Calculated properties

With r²SCANh, we obtain for EuCdGeS4 (space group Ama2) (remark: in its own antiferromagnetic order) a total magnetic moment per atom of 0.00 Bohr magnetons per atom.
Calculations on monoclinic Sr2Fe2Bi2N (space group C2/m, monoclinic) with DFT-PBEsol (remark: not the ground state) yield a mean interatomic distance between bismuth and its 3 nearest neighbouring atoms of 2.626 Å.
With r²SCAN+SOC, we obtain for electron carriers in monoclinic BiInO4 (space group P2/c, monoclinic) (remark: The undoped crystal's own electrons and holes change the coefficient by 10 μV/K or more up to 10¹⁹ per cm³ at 600 K and up to 10¹⁹ at 900 K, and the second set's often at heavier doping and lower temperature too. Those values hang on the gap, and on giving electrons and holes the same relaxation time. r2SCAN usually makes a gap too narrow. HSE06 gives these bands a gap of 1.16 eV) a Seebeck coefficient at room temperature and a carrier concentration of 1e+18 cm⁻³ of -238 uV/K, a Seebeck coefficient at room temperature and a carrier concentration of 1e+19 cm⁻³ of -89 uV/K and a Seebeck coefficient at room temperature and a carrier concentration of 1e+20 cm⁻³ of -26 uV/K.
With r²SCAN+rVV10 with HSE06 band edges, we obtain for the cubic CdS (100)/Al4CO4 (010) heterojunction a valence band offset of CdS with respect to Al4CO4 of 1.15 eV and a conduction band offset of CdS with respect to Al4CO4 of -1.95 eV.
With DFT-r2SCAN, we obtain for monoclinic La2NiSn2 (space group C2/m, monoclinic) a DOS at EF of 0.57 per eV per atom.
With DFT-r2SCAN, we obtain for orthorhombic WMn2B4 (space group Immm, orthorhombic) a bulk modulus B0 of 274 GPa.
Calculations on a NdNbO4 (22-1)/Si (111) junction with r²SCAN+rVV10 yield a minimum distance across the interface d_min of 1.70 Å.
With the Boltzmann equation for a metal (on r²SCAN's electron-phonon coupling, with PBEsol's spin-orbit correction), we obtain for L12 LuGa3 a conduction-electron mean free path at room temperature calculated with r2SCAN plus any correction for spin-orbit interaction of 8.1 nm, a phonon-limited electrical resistivity at room temperature (r2SCAN, including any spin-orbit correction) of 12.84 μΩ·cm, a r2SCAN resistivity of a square wire of width 8 nm at room temperature, including any spin-orbit correction of 25.6 μΩ·cm, a r2SCAN Drude scattering time τ of electrons at room temperature, including any SOC correction of 6.9 fs, a resistivity along the most resistive direction divided by that along the least resistive (r²SCAN, any spin-orbit correction included) of 1.00 and a phonon-limited resistivity at room temperature along the most conductive direction (r2SCAN, with any spin-orbit correction) of 12.84 μΩ·cm.
With DFT-r2SCAN, we obtain for monoclinic Ca2InGaF8 (space group P2/m, monoclinic) a hole effective mass at 3° from the c axis of 1.4 m_e, a hole effective mass along b of 2.1 m_e and an effective mass of holes at 3° to the bc-plane normal of 15 m_e.
Calculations on a (001) slab of tetragonal Ni4BeSi (space group P4/mmm, tetragonal) (no spin) with DFT-r2SCAN yield a surface energy per unit area of 2.58 J/m2.
With r²SCAN+SOC, we obtain for NaHP2O6 (space group C2/c) a VB spin splitting of 0.00 meV, a VB spin-splitting coefficient α of 0.00 eV Å, a conduction-band spin splitting of 0.00 meV and a linear spin-splitting coefficient of the conduction band of 0.00 eV Å.
Calculations on tetragonal MgBeC (space group P4/nmm, tetragonal) with DFT-HSE06 yield a computed bandgap energy of 2.18 eV.
With DFT-r2SCAN, we obtain for SrYb2(PO4)2·2H2O (space group C2/m) a total magnetic moment per atom of 0.00 Bohr magnetons per atom.
With DFT-r2SCAN, we obtain for monoclinic Zn4MnSe5 (space group Cm, monoclinic) (at 300 K) a 50% thermal conductivity accumulation frequency of 38 cm^-1 and a 90% thermal conductivity accumulation frequency of 97 cm^-1.
With DFT-r2SCAN, we obtain for tetragonal Zr2Pt2GaSb (space group I-42d, tetragonal) (at 300 K) a κph of 12 W/m-K, a monoisotopic lattice thermal conductivity of 12 W/m-K, a lattice thermal conductivity including grain-boundary scattering (100 nm grains) of 6.6 W/m-K, a lattice thermal diffusivity αL of 6.4 mm²/s, a ρc_v of 1.90 MJ/(m³ K) and a Cv-weighted anharmonic phonon linewidth as % of frequency of 0.41.
With r²SCAN+rVV10, we obtain for monoclinic CsCuCrTeSe2 (space group P2_1/m, monoclinic) an abs(CQ) for Cu of 20.6 MHz, a highest-frequency Cu NQR line of 10.5 MHz, a Vzz(Cr) of 1.68 ×10²¹ V/m², a Cr-site field-gradient asymmetry parameter of 0.31, an abs(CQ) for Cr of 6.08 MHz and a highest-frequency Cr NQR line of 3.09 MHz.